First-principles data

According to hybrid DFT (HSE06), Ag2 Ti3 in I4/mmm, tetragonal has a unit cell volume of 170.3 Å³ and a number of formula units Z of 2.